Computed values

## SrZn2 [P6/mmm], Ga substituting for Zn, 1 in 24
r²SCAN results
substitution energy E_sub: -0.52 eV

## Li2CdSnS4 [Pmn21], Sb on Sn's site
r²SCAN with HSE06 band edges results
ZPL for capture of a valence-band hole (initial charge state 0): 2.00 eV
Franck–Condon relaxation energy on hole trapping by the 0 charge state: 0.63 eV
average vibrational quantum for hole capture by a center of charge 0: 37 meV
lower bound on the electron–phonon coupling strength (Huang–Rhys S) for hole capture at defect charge 0: 17.0
classical barrier ΔEb for non-radiative hole capture in the 0 charge state: 0.74 eV
vertical emission energy for radiative hole capture by the 0 state: 1.37 eV

## BiInO3 [C2/c]
r²SCAN results
convex hull distance ΔE_hull: 30 meV atom⁻¹
E_coh per atom: 4.18 eV per atom
D_calc: 8.43 g/cm^3
ΔEf with SOC: -1.453 eV per atom

## Na2Li2RuO4 [C2/m], Li-site Pt (Pt(Li)), 1 in 6
r²SCAN+rVV10 results
remark: not the ground state
total spin moment ms of the cell: 7 μB
largest atomic spin magnetic moment: 1.387 μB

## CdInON [Pca2_1]
HSE results
theoretical lowest direct bandgap: 0.68 eV
theoretical band gap with SOC: 0.68 eV

## BaCaSi2 [Amm2]
r²SCAN results
Ca quadrupolar coupling magnitude: 1.99 MHz
maximum calcium nuclear quadrupole resonance (NQR) frequency: 0.417 MHz

## NbInF3 [Pm-3m]
DFT-LDA results
remark: without LO-TO splitting
highest Γ-point phonon frequency: 452 cm^-1

## TaRu3Ge2, (101) film, about 11 Å thick (on the ordered crystal's own axes)
r²SCAN results
theoretical VBM–CBM gap: 0.00 eV

## TaFeIr2 [I-4m2], on the lattice of CrFeIr2
r²SCAN results
near-Fermi-level density of states (DOS, window half-width ≈ 0.2 eV): 0.737 states/eV per atom
avg. Fermi velocity vF: 3.108 10⁵ m/s
spin polarization around the Fermi energy: 3.94 %
largest atomic spin magnetic moment: 2.671 μB

## Lu2Hf2O7 [C2/m], free carriers (electrons)
HSE06 + SOC results
Seebeck coefficient (1e+18 cm⁻³ doping, 600 K): -484 uV/K
Seebeck coefficient (1e+19 cm⁻³ doping, 600 K): -288 uV/K
Seebeck coefficient (1e+20 cm⁻³ doping, 600 K): -117 uV/K

## C18H17Cl2NO5 [P1]
r²SCAN+rVV10 shifted to the HSE06 gap results
zero-frequency electronic refractive index: 1.74
electronic dielectric constant: 3.04
real part of the complex refractive index at 589 nm: 1.79
static electronic birefringence: 0.205
optical anisotropy Δn (589 nm): 0.248
optical absorption edge at 1 μm⁻¹ (direct transitions only): 3.49 eV

## Ba2LaZn2TaO8 [P4/mmm]
r²SCAN results
band gap pressure coefficient: -30.2 meV/GPa
theoretical dE_g/d ln V: 4.40 eV
theoretical slope of the minimum direct gap vs. ln(V/V0): 0.43 eV
bulk modulus B: 146 GPa

## Mg2ZrSnO6 [R3]
r²SCAN results
incompressibility: 170 GPa

## LiCuP4O12 [Cc]
r²SCAN results
Vzz at the Li nucleus: 0.24 ×10²¹ V/m²
ηQ(Li): 0.46
Li quadrupolar coupling magnitude: 0.230 MHz
maximum lithium nuclear quadrupole resonance (NQR) frequency: 0.119 MHz
Vzz at the Cu nucleus: -24.9 ×10²¹ V/m²
ηQ(Cu): 0.01

## scheelite-type CaMoO4 [I4_1/a], Mo-site Nb (Nb(Mo))
r²SCAN with HSE06 band edges results
remark: further charges may be stable
E(0/−) - E_VBM: 1.45 eV
E_CBM - E(0/−): 3.43 eV

## Y4MnFe3O12 [P2_1/c]
r²SCAN results
D_calc: 5.71 g/cm^3
decomposition energy ΔEd (compound minus competing phases): 8 meV atom⁻¹
E_coh per atom: 6.25 eV per atom

## Ti3ON3 [I-43m]
r²SCAN results
shear modulus: 126 GPa
modulus of elasticity: 305 GPa

## NaBa2O6At [Fm-3m], -2.4% uniaxial strain along [001]
DSH results
theoretical smallest direct gap: 4.484 eV

## La3AlSe6 [Cmc2_1]
HSE results
electronic dielectric constant: 6.04
index of refraction: 2.46
birefringence Δn: 0.048
sub-bandgap reflectance: 0.178
high-frequency polarizability α∞: 43.7 Å³ per formula unit

## Ni2S [C2/c]
r²SCAN results
S quadrupolar coupling magnitude: 6.05 MHz
maximum sulfur nuclear quadrupole resonance (NQR) frequency: 3.07 MHz

## La12YAl3 [P4/mmm]
r²SCAN results
number of 3p electrons per aluminum atom in filled states: 2.1
mean energy of the filled aluminum 3p states measured from the Fermi level: -1.19 eV

## P21/c MoO2(100) on Fd-3m ZnGa2O4(111)
r²SCAN+rVV10 with HSE06 band edges results
remark: this method failed a lab check: a barrier's change between two metals on one substrate
Ec − EF at the interface: 2.23 eV
EF − Ev at the interface: 2.19 eV

## LiAcNH [P4/nmm]
r²SCAN results
electron effective mass m*: 0.39 mₑ

## SiO2 [Ia-3d]
r²SCAN + SOC results
r²SCAN bandgap including SOC: 6.39 eV
experiment: SiO2 (phase not stated): band gap 8.8 eV (approximate value)